When ZrNb2P in Cmcm is calculated with r2SCAN, the Zr 4d partial density of states at the Fermi level per eV per Zr atom is 0.41, the Nb 4d partial density of states at the Fermi level per eV per Nb atom is 0.53 and the P 3p partial density of states at the Fermi level per eV per P atom is 0.045.